Calculated properties

formula  symmetry  method  result
Sc$_{2}$SbAsO$_{6}$  Pm, No. 6  HSE06  unit cell volume (Z = 1) 147.0 Å³
Cu$_{3}$ZnCr$_{8}$Se$_{16}$  R3m, No. 160  r2SCAN  unit cell volume (hexagonal axes) 1695 Å³; number of atoms in the cell 84
Mn$_{2}$TiO$_{6}$  Pnnm, No. 58  r2SCAN  unit cell volume 172.6 Å³; number of atoms in the cell 18
AsCu$_{3}$  Pm$\bar{3}$m, No. 221  WC  unit cell volume 50.76 Å³; number of atoms in the cell 4
KBrF$_{6}$  R$\bar{3}$, No. 148  MACE-MPA-0+D3(BJ) (machine-learned potential)  unit cell volume (hexagonal axes) 395.8 Å³; number of atoms in the cell 24
A15 V$_{3}$Sn  -  revPBE  unit cell volume 124.2 Å³; number of formula units Z 2; volume per atom 15.53 Å³
Li2HCl  P4/mbm  PET-OMAD-S (machine-learned potential)  unit cell volume 108.0 Å³; number of formula units Z 2
BaSc$_{2}$F$_{8}$  C2, No. 5  r²SCAN+rVV10  unit cell volume 319.9 Å³; number of atoms in the cell 22; volume per atom 14.54 Å³
Ra2TiPoO6  I4mm  r²SCANh  unit cell volume (Z = 2) 310.8 Å³; volume per atom 15.54 Å³
In4GaAl3Sb8  P-4m2  r2SCAN  unit cell volume 513.7 Å³; number of atoms in the cell 16; volume per atom 32.11 Å³
La2SbTe  R-3m  LDA  unit cell volume (hexagonal axes) 388.8 Å³; number of formula units Z 3
ZnLaScCd  F$\bar{4}$3m, No. 216  PET-OMat-S (machine-learned potential)  unit cell volume 401.2 Å³; number of atoms in the cell 16
In$_{4}$P$_{2}$AsSb  I$\bar{4}$2m, No. 121  r2SCAN  unit cell volume 457.8 Å³; number of atoms in the cell 16; volume per atom 28.61 Å³
YPtGa$_{3}$  I4mm, No. 107  r2SCAN  unit cell volume (Z = 2) 187.5 Å³; volume per atom 18.75 Å³
wurtzite CdS  P6$_{3}$mc, No. 186  vdW-DF-C09  unit cell volume 101.0 Å³; number of formula units Z 2
Y2TaTe5  P-1  r²SCAN+rVV10  unit cell volume 1305 Å³; number of atoms in the cell 40